SrPtSeO6 (space group P312), on the lattice of SrPtWO6 | r2SCAN+D3(BJ)-ATM | softest optical mode frequency at q = 0 (negative if unstable) 117.5 1/cm | one-third of the trace of the high-frequency dielectric tensor 4.562 | static refractive index n(0) averaged over directions 2.136 | n$_{e}$ − n$_{o}$ -0.553
YPdSi2 (space group R-3m) | MACE-MPA-0 (machine-learned potential) | softest optical mode frequency at q = 0 (negative if unstable) 127.1 1/cm
ilmenite NiTiO3 (space group R-3), +4.5% uniaxial strain along [1-100] | HSE (remark: not the ground state) | softest optical mode frequency at q = 0 (negative if unstable) 179.7 1/cm
Cu3SbSe4 (space group P-43m) | GGA-PBEsol | softest optical mode frequency at q = 0 (negative if unstable) 48.56 1/cm
HfTa3N4 (space group Pmmm) | GGA-PBEsol | softest optical mode frequency at q = 0 (negative if unstable) -167.3 1/cm
tetragonal CuRbCs$_{4}$O$_{2}$Te (space group P4/mmm), +3.38% [110]/[001] shear strain | GGA-PBEsol | softest optical mode frequency at q = 0 (negative if unstable) 27.07 1/cm
tetragonal BiCuOTe (space group P4/nmm), +1.5% axial strain in the [100] direction | GGA-PBEsol | softest optical mode frequency at q = 0 (negative if unstable) 44.79 1/cm
monoclinic CuCrTe$_{4}$ (space group P2/m), at the lattice parameters of CrAuTe$_{4}$ | r²SCAN | softest optical mode frequency at q = 0 (negative if unstable) 49.36 1/cm